Computed values

cubic NbTiZr₂ (Fm3̄m, No. 225) | r2SCAN | volume of the unit cell: 333.8 Å³ | number of formula units Z: 4 | volume per atom: 20.86 Å³